DFT results

orthorhombic NiPr2BaO5 in Immm, No. 71, (100) face
functional: HSE06, as a correction to r2SCAN+U+rVV10
remark: 4f levels left out
surface IP (HSE06): 4.42 eV
surface EA (HSE06): 0.99 eV

cubic ordered Cd0.75Zn0.25Te in P-43m, No. 215, (110) face
functional: HSE06, as a correction to r2SCAN+rVV10
surface IP (HSE06): 5.70 eV
HSE06 electron affinity of the most stable surface: 3.87 eV

orthorhombic AlY3O6 in Cmc21, No. 36, (110) face, against: Si
functional: HSE06, as a correction to r2SCAN
surface IP (HSE06): 6.14 eV
surface EA (HSE06): 0.06 eV

Ca2LaGa3ZrSi2O14 in C2, (100) surface, against: SiC
functional: HSE06, as a correction to r2SCAN
surface IP (HSE06): 8.31 eV
surface EA (HSE06): 2.41 eV